rhombohedral CsGeCl3 in R3m, start: r²SCAN | GW (G0W0 from r²SCAN) | calculated band gap 3.37 eV
Mg6SbAs3 in Cm | HSE06@PBE | calculated band gap 1.17 eV
cubic ZnAl7 in Fm-3m, No. 225 | DFT-r2SCAN | calculated band gap 0.00 eV
Li2Cd3SiSb4 in I-42m | DFT-HSE06 | calculated band gap 0.79 eV
trigonal GaB2N2P in P3m1, No. 156, at the lattice parameters of AlB2N2P | LAK | calculated band gap 1.35 eV
NaBS2O8 in P1 | G0W0 with spin-orbit coupling | calculated band gap 10.21 eV
cubic RbTlCa2F6 in Fm-3m, No. 225 | r²SCAN0 | calculated band gap 7.73 eV
orthorhombic Pb2CdF6 in Immm, No. 71 | DFT-HSE06 | calculated band gap 5.19 eV
low-temperature monoclinic barium bismuthate in P21/c, No. 14 | DFT-HSE06 | calculated band gap 0.70 eV
cubic Er3Au3Sb4 in I-43d, No. 220 | DD-r²SCANH (remark: 4f levels left out) | calculated band gap 0.94 eV
indium phosphide, uniaxial strain ε = +1.2% along [111] | GW (G0W0 from PBE) | calculated band gap 1.09 eV; vs experiment: unstrained InP (F-43m): band gap = 1.34 eV (298 K)
tetragonal La2YAlC in P4/mmm, No. 123 | DFT-r2SCAN | calculated band gap 0.00 eV
orthorhombic PtGa in Pnma, No. 62 | DFT-r2SCAN | calculated band gap 0.00 eV; vs experiment: PtGa (B20, P213): band gap = 0 eV (a metal, no gap)
rhombohedral KLiBi2O6 in R32, No. 155 | DFT-PBEsol | calculated band gap 0.25 eV
hexagonal zirconium diiodide in P63/mmc, No. 194 | r²SCAN+rVV10 | calculated band gap 0.56 eV; vs experiment: ZrI2 (α (β-MoTe2 type), P21/m): band gap = 0.1 eV (approximate, electrical)
tetragonal AlScIn2N4 in I-4m2, No. 119 | PW91 | calculated band gap 0.78 eV